Sc6HfZr3 in P21/m by r²SCAN → resistivity times mean free path along worst axis 70.3 ×10⁻¹⁶ Ω m², spin polarisation of current -5 %